Simulation summary

formula, space group, functional, result
Nb5B2N2, Cmmm, r²SCAN, net magnetic moment 0.00 μB/formula unit
Ba2VO3, "C2/m, monoclinic", r²SCAN, net magnetic moment 0.00 μB per formula unit